Computed values

Q: What does r2SCAN meta-GGA give for orthorhombic lithium copper oxide (Li<sub>2</sub>CuO<sub>2</sub>) (#71)?
A: The energy above hull is 0.0 meV/atom, the cohesive energy is 4.10 eV/atom and the density is 3.75 g/cm³.
In the lab, Li2CuO2 (Immm) shows a density of 3.68 g/cm³ (single crystal, X-ray diffraction).

Task: estimate the r2SCAN meta-GGA result for La(HSO4)3 (P63).
Answer: energy above hull 0.0 meV/atom, cohesive energy 4.56 eV/atom and density 3.10 g/cm³

Task: estimate the r2SCAN+rVV10 result for rhombohedral intermetallic Ba<sub>2</sub>PdIn (#160).
Answer: energy above hull 78 meV/atom, cohesive energy 3.39 eV/atom and density 5.07 g/cm³

Task: estimate the r2SCAN+rVV10 result for K2Sc2ZrSe6 (C2/m).
Answer: energy above hull 0.0 meV/atom, cohesive energy 4.77 eV/atom and density 4.02 g/cm³

Q: What does r2SCAN+U give for trigonal thallium tungsten molybdenum oxide (TlW<sub>2</sub>MoO<sub>8</sub>) (#164)?
A: The energy above hull is 26 meV/atom and the density is 6.05 g/cm³.

Q: What does r2SCAN+U+rVV10 give for PbFe4As10O22 (P-1)?
A: The energy above hull is 0.0 meV/atom, the density is 4.66 g/cm³ and the formation energy with spin-orbit coupling is -1.444 eV/atom.
Experiment gives it a density of 4.4 g/cm³ (ludlockite, measured specific gravity).

Q: What does r2SCAN+U give for BaCuO2 (C2/m)?
A: The energy above hull is 214 meV/atom and the density is 4.39 g/cm³.

Task: estimate the r2SCAN+U result for Na2Co(CO3)(SO4) (P21).
Answer: energy above hull 57 meV/atom and density 2.82 g/cm³

Task: estimate the r2SCAN+U result for SrMnSi4O10 (P4/ncc).
Answer: energy above hull 27 meV/atom and density 3.11 g/cm³

Task: estimate the r2SCAN+rVV10 result for C2H10MgN8O4 (P21/c).
Answer: energy above hull 183 meV/atom, cohesive energy 4.19 eV/atom and density 1.77 g/cm³

Task: estimate the r2SCAN+U result for trigonal lithium silver molybdenum chloride (LiAgMoCl<sub>6</sub>) (#163).
Answer: energy above hull 21 meV/atom and density 3.42 g/cm³

Task: estimate the r2SCAN meta-GGA result for monoclinic ordered Na<sub>0.5</sub>Li<sub>0.5</sub>ZnH<sub>3</sub> (#15).
Answer: energy above hull 30 meV/atom, cohesive energy 2.11 eV/atom and density 2.37 g/cm³

Task: estimate the r2SCAN+rVV10 result for tetragonal thallium actinium tin chloride (TlAcSnCl<sub>6</sub>) (#102).
Answer: energy above hull 139 meV/atom, cohesive energy 3.81 eV/atom, density 3.98 g/cm³ and formation energy with spin-orbit coupling -1.838 eV/atom

Q: What does r2SCAN+U+rVV10 give for tetragonal VK<sub>2</sub>Br<sub>2</sub>Cl<sub>4</sub> (#87)?
A: The energy above hull is 12 meV/atom and the density is 3.00 g/cm³.

Task: estimate the r2SCAN meta-GGA result for SrBe2As2 (P-3m1).
Answer: energy above hull 15 meV/atom, cohesive energy 3.75 eV/atom and density 4.44 g/cm³

Task: estimate the r2SCAN+rVV10 result for orthorhombic rubidium manganese selenide (Rb<sub>2</sub>Mn<sub>3</sub>Se<sub>4</sub>) (#72).
Answer: energy above hull 0.0 meV/atom, cohesive energy 3.74 eV/atom and density 4.44 g/cm³